PET-MAD-S 1.6 (machine-learned potential) gives CsRbK2Au2Sb2 (Pm, No. 6) ((001) biaxial strain, ε = -1.5%) an energy relative to the unstrained cell of 1.115 meV/atom and a mean in-plane stress, positive in tension of -0.282 GPa.

r2SCAN meta-GGA gives delafossite copper gallium oxide (R-3m, No. 166) (uniaxial strain ε = -0.75% along [11-20]) an energy relative to the unstrained cell of 0.473 meV/atom and a uniaxial stress, positive in tension of -1.645 GPa.

PET-OMat-S (machine-learned potential) predicts that BaSb2Al2O7 (R32) (-2.4% uniaxial strain along [11-20]) has an energy relative to the unstrained cell of 2.679 meV/atom and a uniaxial stress, positive in tension of -1.929 GPa.

rev-vdW-DF2 gives rock-salt strontium oxide (uniaxial strain ε = -1.6% along [111]) an energy relative to the unstrained cell of 1.917 meV/atom and a uniaxial stress, positive in tension of -2.155 GPa.

DFT (PBEsol) gives B5PAsSb3 (R3m, No. 160) ((10-10) biaxial strain, ε = -0.75%) an energy relative to the unstrained cell of 1.649 meV/atom and a mean in-plane stress, positive in tension of -2.274 GPa.

DFT-LDA predicts that silicon ditelluride (SiTe2) (Ibam, No. 72) ((001) biaxial strain, ε = +1.5%) has an energy relative to the unstrained cell of 1.080 meV/atom and a mean in-plane stress, positive in tension of 0.458 GPa.

LAK gives In2NP (P3m1, No. 156) ((0001) biaxial strain, ε = +1.5%) an energy relative to the unstrained cell of 3.990 meV/atom and a mean in-plane stress, positive in tension of 2.194 GPa.

r2SCAN+rVV10 gives SnClI (Pnma, No. 62) (+1% strain along the [010] axis, no transverse cell relaxation) an energy relative to the unstrained cell of 0.240 meV/atom and a uniaxial stress, positive in tension of 0.377 GPa.

BEEF-vdW predicts that Ge3SeTe2 (Pmmn) (-1.2% uniaxial strain along [100]) has an energy relative to the unstrained cell of 0.888 meV/atom and a uniaxial stress, positive in tension of -0.807 GPa.

r2SCAN+D3(BJ) predicts that CoAsO4 (C2/m, No. 12) ((100) biaxial strain, ε = -1.2%) has an energy relative to the unstrained cell of 5.167 meV/atom and a mean in-plane stress, positive in tension of -6.811 GPa.

HISS predicts that In5GaAs2Sb4 (C2, No. 5) ((001) in-plane biaxial strain of +4.5%, no out-of-plane cell relaxation) has an energy relative to the unstrained cell of 47.31 meV/atom and a mean in-plane stress, positive in tension of 4.578 GPa.

DFT (PBEsol) predicts that magnesium germanium phosphide (MgGeP2) (I-42d, No. 122) (+2.25% shear, axes [100] and [001]) has an energy relative to the unstrained cell of 1.547 meV/atom and a shear stress of 1.005 GPa.

DFT (PBEsol) predicts that In3Ga4SbAs6 (Cm) (+1% biaxial strain in the (001) plane) has an energy relative to the unstrained cell of 1.815 meV/atom and a mean in-plane stress, positive in tension of 1.223 GPa.

r2SCAN meta-GGA predicts that B2Al2NP3 (P3m1, No. 156) (uniaxial strain ε = +0.5% along [11-20]) has an energy relative to the unstrained cell of 0.213 meV/atom and a uniaxial stress, positive in tension of 1.221 GPa.

MS0 gives Ga2AlP2As (P3m1, No. 156) ((0001) biaxial strain, ε = +1.2%) an energy relative to the unstrained cell of 1.922 meV/atom and a mean in-plane stress, positive in tension of 1.508 GPa.

HSE06 hybrid DFT predicts that NbCoNiAl (F-43m, No. 216) (+2% strain along the [111] axis, no transverse cell relaxation) (remark: doubtful) has an energy relative to the unstrained cell of 5.585 meV/atom and a uniaxial stress, positive in tension of 6.426 GPa.

MS1 gives LiBiOSe (P4/nmm, No. 129) ((001) biaxial strain, ε = -0.75%) an energy relative to the unstrained cell of 1.157 meV/atom and a mean in-plane stress, positive in tension of -1.194 GPa.

MACE-MPA-0 (machine-learned potential) predicts that KNaZn3O4 (Cm, No. 8) ((001) biaxial strain, ε = +1.5%) has an energy relative to the unstrained cell of 1.828 meV/atom and a mean in-plane stress, positive in tension of 1.371 GPa.

MACE-MPA-0 (machine-learned potential) predicts that Ta5Al (Cmmm, No. 65) (uniaxial strain ε = +2.25% along [010]) has an energy relative to the unstrained cell of 4.319 meV/atom and a uniaxial stress, positive in tension of 3.486 GPa.

DFT (PBEsol) gives Ba2SSe (R-3m, No. 166) (-2.4% strain along the [0001] axis, no transverse cell relaxation) an energy relative to the unstrained cell of 4.196 meV/atom and a uniaxial stress, positive in tension of -1.593 GPa.

r2SCAN+D3(BJ) gives CuPN2 (I-42d, No. 122) ((110) biaxial strain, ε = -2.4%) an energy relative to the unstrained cell of 15.46 meV/atom and a mean in-plane stress, positive in tension of -11.11 GPa.

MACE-MPA-0 (machine-learned potential) gives AuBe5-type UNi5 ((001) biaxial strain, ε = +3%) an energy relative to the unstrained cell of 15.45 meV/atom and a mean in-plane stress, positive in tension of 6.133 GPa.

DFT (PBEsol) gives Li2AlGaI8 (C2, No. 5) (uniaxial strain ε = -0.75% along [001]) an energy relative to the unstrained cell of 0.036 meV/atom and a uniaxial stress, positive in tension of -0.041 GPa.

DFT (PBEsol) predicts that In4AlN5 (Cm, No. 8) ((001) biaxial strain, ε = -1%) has an energy relative to the unstrained cell of 1.943 meV/atom and a mean in-plane stress, positive in tension of -2.077 GPa.